Calculated properties

| Formula | Symmetry | Method | Result |
|---|---|---|---|
| Ta2Pt3Se8 | Pbam | r2SCAN | shear modulus 19.0 GPa; Young's modulus 47.1 GPa; Poisson ratio 0.24; density 8.63 g/cm³; hydrostatic bulk modulus 26.7 GPa; universal anisotropy index 2.9 |
| Fe4Ni3Pt4 | Immm | r2SCAN | states at the Fermi level per eV per atom of its element (Fe 3d) 0.58; states at the Fermi level per eV per atom of its element (Ni 3d) 0.86; states at the Fermi level per eV per atom of its element (Pt 5d) 0.30 |
| Mg2Hf4CN | P-3m1 | HSE06 | volume 18 Å³ per atom |
| Li12Ta3BiO16 | R3m | MACE-MPA-0 (machine-learned potential) | formation energy -2.4 eV per atom |
| ScTaIr2Sb2 | Pmn2_1 | r2SCAN | strongest infrared line 199 cm-1; strongest infrared line's intensity 342 km/mol; total infrared intensity 1639 km/mol; highest polar longitudinal frequency 273 cm-1 |
| KMnF3 | Pnma | HSE06 | calculated band gap 5.2 eV |
| K6NbAs3O | P2_13 | r2SCAN+rVV10 | energy above hull 0.0 meV/atom; cohesive energy 3.19 eV/atom; density 2.86 g/cm³ |
| LaPt2GaSi | P4/nmm | r2SCAN | plasma frequency 4.67 eV; rms Fermi velocity 5.54 ×10⁵ m/s; resistivity times mean free path 13.0 ×10⁻¹⁶ Ω m²; lowest plasma frequency 2.75 eV; highest plasma frequency 5.38 eV; resistivity times mean free path along best axis 9.84 ×10⁻¹⁶ Ω m² |